Calculated properties

Q: What does DFT (r2SCAN) give for Ca3Pd9AuB2 in No. 164?
A: The minimum Pd–B interatomic distance is 2.03 Å, the minimum Pd–Au interatomic distance is 2.69 Å and the minimum Ca–Pd interatomic distance is 2.88 Å.

Q: What does r2SCAN+rVV10 give for Rb2MoS4 in No. 62?
A: The root mean square displacement (RMSD) of S along the crystallographic a axis at 298 K is 0.158 Å, the rms displacement of S along the b axis at 298 K is 0.165 Å and the r.m.s. amplitude of thermal vibration of S along the c-axis at T = 298 K is 0.174 Å.

Q: What does DFT (r2SCAN) give for La2RhAg in No. 160?
A: The mean atomic volume is 28.7 Å³ per atom.

Task: estimate the DFT (r2SCAN) result for HgZn3S4 in P-43m.
Answer: lowest zone-centre optic mode frequency (negative when imaginary) 48.47 cm-1, average ε∞ 6.127, orientationally averaged refractive index in the long-wavelength limit 2.475 and optical anisotropy Δn (ne − no) 0.000

Task: estimate the PBEsol+DMFT result for NiSi in No. 59.
Answer: largest long-lived d-shell local moment in the paramagnetic state 0.015 μ_B, largest instantaneous d-shell magnetic moment 0.968 μ_B and mass enhancement factor 1.113

Q: What does hybrid DFT (HSE06) give for TaMoCuPt in Pmmm?
A: The electronic density of states near the Fermi level (within about 0.2 eV) is 0.533 states/eV per atom and the average band velocity magnitude at EF is 6.151 10⁵ m/s.

Task: estimate the r2SCAN+rVV10 result for CsHgAuS2 in No. 67.
Answer: E_above_hull 10 meV per atom, E_coh per atom 2.94 eV per atom, density 7.02 g/cm³ and heat of formation with spin-orbit effects included -0.642 eV per atom

Q: What does DFT (r2SCAN) give for Y3Cu4Ge2 in P-62m?
A: The nearest-neighbour Cu–Cu distance is 2.58 Å, the minimum Cu–Ge interatomic distance is 2.69 Å and the minimum Y–Cu interatomic distance is 2.77 Å.

Q: What does DFT (r2SCAN) give for NiPd in C2/m?
A: The E_f is 0.03 eV per atom.

Task: estimate the DFT (r2SCAN) result for La4FeCuCo2Ge8 in No. 8 ((001)-plane biaxial strain: -4.5%).
Answer: mean atomic volume 18.4 Å³ per atom

Task: estimate the DFT (r2SCAN) result for ZnSiN2 in I-42d (at 600 K).
Answer: κph ∥ a 21 W/(m·K), κL along b 21 W/(m·K) and c-axis lattice thermal conductivity 23 W/(m·K)

Task: estimate the r2SCAN shifted to the HSE06 gap result for Sc7Cl10 in C2/m.
Answer: calculated E_onset − Eg 0.00 eV, photon energy hν at the 10 per micron onset of direct absorption 1.27 eV, α at 589 nm (direct transitions only) 30 per μm and photovoltaic efficiency limit of a 0.5 μm film from direct optical transitions 16.4 %

Task: estimate the r2SCAN+rVV10 result for amorphous titanium hafnium yttrium oxide (Ti0.66Hf0.19Y0.15O1.925) (remark: a learned potential made the glass).
Answer: high-frequency dielectric constant 5.18 and static dielectric constant ε0 27.8

Task: estimate the DFT (r2SCAN) result for EuIn2Sn in No. 123.
Answer: minimum Eu–Sn interatomic distance 3.29 Å and nearest-neighbour In–In distance 3.29 Å

Q: What does r2SCAN+U give for KMn2O4 in P-1?
A: The E_above_hull is 33 meV per atom and the density is 3.74 g/cm³.

Task: estimate the r2SCAN + spin-orbit coupling result for holes in Cu2MoS4 in P-42m (remark: The undoped crystal's own electrons and holes change the coefficient by 10 μV/K or more up to 10¹⁸ per cm³ at 900 K, and the second set's often at heavier doping and lower temperature too. Those values hang on the gap, and on giving electrons and holes the same relaxation time. r2SCAN usually makes a gap too narrow. HSE06 gives these bands a gap of 1.82 eV).
Answer: peak relaxation-time-normalized power factor at 300 K 18 ×10¹⁰ W/(m K² s), peak relaxation-time-normalized power factor at 600 K 41 ×10¹⁰ W/(m K² s) and peak relaxation-time-normalized power factor at 900 K 57 ×10¹⁰ W/(m K² s)

Q: What does r2SCAN+rVV10 give for PaOI in No. 12?
A: The local magnetic moment on Pa is 0.68 μ_B and the local magnetic moment on O is -0.03 μ_B.

Task: estimate the HSE06+D3(BJ) result for Bi2Te5 in No. 12.
Answer: calculated Eg 0.00 eV

Q: What does r2SCAN+rVV10 give for In2SnBi2 in C2/m (remark: metallic, and in good metals electrons carry most of the heat)?
A: The K/G is 6.00, the longitudinal elastic wave velocity (vl) is 2.55 km s⁻¹, the speed of sound (transverse waves) is 0.94 km s⁻¹, the mean sound speed is 1.07 km s⁻¹, the Debye temp. is 103 K and the theoretical minimum κL is 0.26 W/(m·K).

Q: What does DFT (r2SCAN) give for AcGaAlH in No. 156?
A: The Vzz at the Ac nucleus is 8.60 ×10²¹ V/m², the quadrupole asymmetry parameter for actinium is 0.00, the Vzz at the Ga nucleus is 0.11 ×10²¹ V/m², the quadrupole asymmetry parameter for gallium is 0.00, the magnitude of CQ(Ga) is 0.454 MHz and the highest nuclear quadrupole resonance frequency of gallium is 0.227 MHz.

Q: What does DFT (r2SCAN) give for Y3AgGa3 in No. 12?
A: The ⟨V_Bader⟩(Y) is 17.5 Å3, the ⟨V_Bader⟩(Ag) is 24.6 Å3 and the ⟨V_Bader⟩(Ga) is 27.1 Å3.

Task: estimate the HSE06 + spin-orbit coupling result for Hg2CdTe2Se in No. 36.
Answer: undoped c-axis Seebeck coefficient at 300 K -389 μV K⁻¹, undoped c-axis Seebeck coefficient at 600 K -203 μV K⁻¹ and undoped c-axis Seebeck coefficient at 900 K -150 μV K⁻¹

Task: estimate the HSE06 + spin-orbit coupling result for electrons in RbNaMgP2O7 in Cmc21.
Answer: thermoelectric power (TEP) at 600 K with doping of 1e+18 per cubic centimetre -508 μV K⁻¹, thermoelectric power (TEP) at 600 K with doping of 1e+19 per cubic centimetre -312 μV K⁻¹ and thermoelectric power (TEP) at 600 K with doping of 1e+20 per cubic centimetre -134 μV K⁻¹

Task: estimate the DFT (r2SCAN) result for MgTi5Rh6 in Immm.
Answer: reflectivity at 450 nm 47 %, reflectivity at 550 nm 45 %, reflectivity at 633 nm 43 % and reflectivity at 650 nm 44 %